Calculated properties

r2SCAN run on CoPt7 (Fm-3m) finished: energy above hull (E_hull) = 3 meV per atom, atomisation energy per atom = 5.64 eV/atom, electronic DOS g(EF) = 0.94 per eV per atom, γ_band = 17.68 mJ/(mol K²), crystal density = 19.78 g/cm^3, SOC-corrected formation energy = -0.077 eV/atom
r2SCAN run on scheelite O4SmV finished: S_vib(50 K) = 6.6 J/(mol K), S_vib(100 K) = 28.8 J/(mol K), S_vib(200 K) = 76.2 J/(mol K), S_vib(298 K) = 116.4 J/(mol K), S_vib(600 K) = 204.0 J/(mol K), S_vib(1000 K) = 276.6 J/(mol K)
PBEsol+DMFT run on Co3Ni2PdPt2 (Pmmm), +1.2% [001] uniaxial strain finished: linear specific heat coefficient γ = 213.52 mJ/(mol K²)
r2SCAN run on AsMgO6Pt (P-31c) finished: S_vib(50 K) = 6.3 J/(mol K), S_vib(100 K) = 27.9 J/(mol K), S_vib(200 K) = 85.5 J/(mol K), S_vib(298 K) = 141.3 J/(mol K), S_vib(600 K) = 270.9 J/(mol K), S_vib(1000 K) = 378.9 J/(mol K)
r2SCAN+rVV10 run on amorphous Si57B23La20 oxide (remark: a learned potential made the glass) finished: vibrational entropy at 300 K = 1.95 k_B per atom, zero-point vibrational energy = 99.7 meV per atom
r2SCAN run on CrGaO6Pd (P42nm) finished: S_vib(50 K) = 4.5 J/(mol K), S_vib(100 K) = 23.4 J/(mol K), S_vib(200 K) = 81.0 J/(mol K), S_vib(298 K) = 137.7 J/(mol K), S_vib(600 K) = 267.3 J/(mol K), S_vib(1000 K) = 375.3 J/(mol K)
PET-OMAD-S (machine-learned potential) run on AlCo (R-3m) finished: mean coefficient of linear thermal expansion at T = 300 K = 9.592 ppm/°C, heat-capacity-weighted average of the mode Grüneisen parameters at 300 K = 1.636, heat capacity at 300 K under constant pressure = 43.48 J/(mol K), S(298.15 K) = 42.36 J/(mol K) [experimental value: AlCo (cubic, Pm-3m): standard entropy = 54.4 J/(mol K) (298 K)]
PBEsol run on LiIrIn2 (Fm-3m) finished: lowest optical-branch frequency at the BZ center (negative for an imaginary mode) = 127.8 1/cm, mean coefficient of linear thermal expansion at T = 300 K = 13.37 ppm/°C, heat-capacity-weighted average of the mode Grüneisen parameters at 300 K = 2.038, heat capacity at 300 K under constant pressure = 96.48 J/(mol K), S(298.15 K) = 145.68 J/(mol K)
r2SCAN run on Ge3Sr3Zn (C2/m) finished: energy above hull (E_hull) = 50 meV per atom, atomisation energy per atom = 3.27 eV/atom, electronic DOS g(EF) = 0.14 per eV per atom, γ_band = 2.38 mJ/(mol K²), crystal density = 4.94 g/cm^3
r2SCAN run on Ag2Zn3Al3 (C2/m) finished: energy above hull (E_hull) = 74 meV per atom, atomisation energy per atom = 2.57 eV/atom, electronic DOS g(EF) = 0.26 per eV per atom, γ_band = 4.88 mJ/(mol K²), crystal density = 6.40 g/cm^3
r2SCAN run on NiRh4 (Immm) finished: energy above hull (E_hull) = 30 meV per atom, atomisation energy per atom = 5.25 eV/atom, electronic DOS g(EF) = 1.33 per eV per atom, γ_band = 15.70 mJ/(mol K²), crystal density = 11.81 g/cm^3
r2SCAN+U run on BiFeO6SrTi (R3) finished: isochoric heat capacity CV at T = 50 K = 37 J/(mol K), isochoric heat capacity CV at T = 100 K = 90 J/(mol K), isochoric heat capacity CV at T = 200 K = 165 J/(mol K), isochoric heat capacity CV at T = 298 K = 201 J/(mol K), isochoric heat capacity CV at T = 600 K = 235 J/(mol K), isochoric heat capacity CV at T = 1000 K = 244 J/(mol K)
PBEsol+DMFT run on AlCo7 (Fm-3m), ε_biax = -0.8% in the (001) plane finished: linear specific heat coefficient γ = 80.40 mJ/(mol K²)
r2SCAN run on CaPd6In (P-6m2) finished: energy above hull (E_hull) = 52 meV per atom, atomisation energy per atom = 4.12 eV/atom, electronic DOS g(EF) = 0.67 per eV per atom, γ_band = 12.72 mJ/(mol K²), crystal density = 9.95 g/cm^3
r2SCAN+rVV10 run on Al2Se3 (P3m1) finished: S_vib(50 K) = 15.5 J/(mol K), S_vib(100 K) = 49.5 J/(mol K), S_vib(200 K) = 109.5 J/(mol K), S_vib(298 K) = 152.5 J/(mol K), S_vib(600 K) = 235.0 J/(mol K), S_vib(1000 K) = 298.0 J/(mol K) [experimental value: Al2Se3 (hexagonal): standard entropy = 154.8 J/(mol K) (298 K)]
PBEsol+DMFT run on PdAlO2 (R-3m) finished: linear specific heat coefficient γ = 1.396 mJ/(mol K²)